{"compound": "garnet-type Ca3In2Si3O12", "system": "indium-site cobalt (Co_In)", "method": "HSE06 hybrid DFT", "remark": "further charges may be stable", "(+/0) defect level above the top of the valence band [eV]": 0.47, "donor ionization energy (+/0) [eV]": 5.19, "acceptor ionization energy (0/-) [eV]": 2.39, "(0/-) defect level below the bottom of the conduction band [eV]": 3.28}
{"compound": "Sr2SnO4", "space_group": "Cmce", "system": "O vacancy, site 8f at 0 0.16 0.05", "method": "DD-RSH-CAM", "remark": "further charges may be stable", "(2+/0) defect level above the top of the valence band [eV]": 4.13, "(2+/0) defect level below the bottom of the conduction band [eV]": 2.01}
{"compound": "corundum (Al2O3)", "system": "aluminum-site iron (Fe_Al)", "method": "r2SCAN meta-GGA", "(2+/+) defect level above the top of the valence band [eV]": 0.42, "(+/0) defect level above the top of the valence band [eV]": 1.13, "acceptor ionization energy (0/-) [eV]": 3.77, "(-/2-) defect level above the top of the valence band [eV]": 6.58}
{"compound": "zinc-blende CdTe", "space_group": "No. 216", "system": "cadmium-site silver (Ag_Cd)", "method": "HSE06 hybrid DFT", "acceptor ionization energy (0/-) [eV]": 0.16, "(0/-) defect level below the bottom of the conduction band [eV]": 1.35, "lab value": "CdTe (F-43m): defect level above the valence band = 108 meV, or 0.108 eV (for Ag, acceptor, substitutional, photoluminescence), defect level above the valence band = 107.5 meV (for Ag, acceptor on Cd site, 1s3/2 ground state)"}
{"compound": "rhombohedral LiNbO3", "space_group": "No. 161", "system": "niobium-site copper (Cu_Nb)", "method": "r2SCAN with HSE06 band edges", "remark": "further charges may be stable", "(2-/3-) defect level above the top of the valence band [eV]": 2.65, "(2-/3-) defect level below the bottom of the conduction band [eV]": 2.38, "(3-/4-) defect level above the top of the valence band [eV]": 3.82, "(3-/4-) defect level below the bottom of the conduction band [eV]": 1.21}
{"compound": "CaF2", "space_group": "No. 225", "system": "lanthanum–fluorine complex (La_Ca–F_i)", "method": "HSE06 hybrid DFT", "(+/0) defect level above the top of the valence band [eV]": 1.22, "donor ionization energy (+/0) [eV]": 8.23}
{"compound": "La2NBr2F", "space_group": "No. 72", "system": "nitrogen-site vacancy (V_N)", "method": "DD-RSH-CAM", "remark": "further charges may be stable", "(3+/2+) defect level above the top of the valence band [eV]": 1.90, "(3+/2+) defect level below the bottom of the conduction band [eV]": 2.66, "(2+/+) defect level above the top of the valence band [eV]": 2.90, "(2+/+) defect level below the bottom of the conduction band [eV]": 1.66}
{"compound": "ordered Mg0.75Hg0.25O", "space_group": "No. 65", "system": "mercury-site gadolinium (Gd_Hg)", "method": "HSE06 hybrid DFT", "remark": "4f levels left out", "(+/0) defect level above the top of the valence band [eV]": 2.15, "donor ionization energy (+/0) [eV]": 0.00}
{"compound": "Cu2O3", "space_group": "No. 43", "system": "oxygen-site nitrogen (N_O), at (0.02, 0.33, 0.12) on the 16b Wyckoff position", "method": "r2SCAN with HSE06 band edges", "(+/0) defect level above the top of the valence band [eV]": 0.91, "donor ionization energy (+/0) [eV]": 0.63}
{"compound": "double perovskite La2MgPtO6", "system": "lanthanum-site calcium (Ca_La)", "method": "r2SCAN with HSE06 band edges", "remark": "further charges may be stable", "acceptor ionization energy (0/-) [eV]": 0.59, "(0/-) defect level below the bottom of the conduction band [eV]": 3.31}
{"compound": "zinc-blende SiGe", "space_group": "F-43m", "system": "vacancy of Ge next to interstitial H, an ordered alloy", "method": "HSE06 hybrid DFT", "remark": "v_Ge–H_i(-1) can rearrange into a lower defect; v_Ge–H_i(-2) can rearrange into a lower defect", "(-/2-) defect level above the top of the valence band [eV]": 0.96, "(-/2-) defect level below the bottom of the conduction band [eV]": 0.13}
{"compound": "Ba2Ge", "space_group": "No. 62", "system": "lithium interstitial (Li_i)", "method": "HSE06 hybrid DFT", "(+/0) defect level above the top of the valence band [eV]": 0.31, "donor ionization energy (+/0) [eV]": 0.00}